Calculated properties

r²SCAN gives calcium phosphide (Ca₅P₄) in Cmce, No. 64 a c-axis hole mass m_h,c of 0.45 m0, a m_h* along b of 0.68 m0 and an effective hole mass parallel to a of 4.6 m0.
r²SCAN gives sodium lutetium molybdenum oxide (NaLuMo₂O₈) in I-4, No. 82 a hole effective mass in the ab plane of 2.4 m0 and a c-axis hole mass m_h,c of 12 m0.